Calculated properties

compound, theory, max. atomic moment [μB], saturation magnetic polarisation J_s [T], energy advantage of parallel spin alignment over the best alternative arrangement [meV per magnetic atom]
Magnéli phase Ti5O9, r²SCAN+U, 0.61, 0.00, -3